First-principles data

Q: What does HSE06@PBE give for wurtzite aluminum nitride?
A: The computed Eg is 5.5 eV.
When it is measured, the band gap is 6.1 eV (direct).

Q: What does DFT (r2SCAN) give for PuNpAs3Te (space group P21/m)?
A: The average volume per atom is 24 Å^3/atom.

Q: What does MACE-MPA-0 (machine-learned potential) give for CrPdO2 (space group C2/m) (-3% uniaxial strain parallel to [010])?
A: The average volume per atom is 12 Å^3/atom.

Q: What does hybrid DFT (HSE06) give for AuCsBrCl2 (space group I4/mmm)?
A: The computed minimum direct band gap is 1.14 eV.

Task: estimate the DFT (r2SCAN) result for NiFeZr2Si2 (space group P-62m).
Answer: shear modulus 75 GPa and modulus of elasticity 193 GPa

Task: estimate the DFT (r2SCAN) result for Ni14Hf6Si9 (space group Fm-3m).
Answer: computed Eg 0.0 eV

Task: estimate the DFT (r2SCAN) result for MnAcSi (space group P63/mmc).
Answer: average volume per atom 25 Å^3/atom

Task: estimate the DFT (r2SCAN) result for FePSe (space group P21/c).
Answer: net spin moment 0.0 μB/atom

Q: What does DFT-PBE give for SmBS3 (space group Pna21)?
A: The density ρ is 4.26 g cm⁻³ and the energy relative to competing phases is 13 meV/atom.

Q: What does DFT (r2SCAN) give for bismuth vanadate (space group P21/m)?
A: The net spin moment is 0.0 μB/atom.

Task: estimate the DFT-PBE result for silver tin diselenide (space group R-3m).
Answer: density ρ 6.77 g cm⁻³, energy relative to competing phases 1 meV/atom, E_coh per atom 3.02 eV per atom and total density of states (TDOS) at EF 0.25 per eV per atom
Experiment gives AgSnSe2 (cubic, Fm-3m) a density of 6.98 g/cm³ (X-ray density).

Q: What does PET-OMAD-S (machine-learned potential) give for Mo2Nb (space group P-3m1)?
A: The frequency of the lowest Γ-point optical mode (negative values denote imaginary frequencies) is 189.6 cm⁻¹.